{"formula": "Co3Ni3Pt", "sg": "P63/m", "xc": "r2SCAN", "resistivity times mean free path along worst axis [×10⁻¹⁶ Ω m²]": 12.2, "spin polarisation of current [%]": 79}